{"compound": "double perovskite calcium magnesium tungstate", "method": "DFT (r2SCAN)", "wavenumber ν̃ of the most intense IR line [cm^-1]": 607, "IR intensity of the most intense mode [km/mol]": 951, "IR intensity summed over all modes [km/mol]": 9891, "highest polar LO phonon frequency [cm^-1]": 773}
{"compound": "RuAsO4", "space_group": "I41md", "method": "DFT (r2SCAN)", "Ru 4d partial density of states at the Fermi level per eV per Ru atom": 0.32, "As 4s partial density of states at the Fermi level per eV per As atom": 0.020, "As 4p partial density of states at the Fermi level per eV per As atom": 0.008, "O 2p partial density of states at the Fermi level per eV per O atom": 0.041}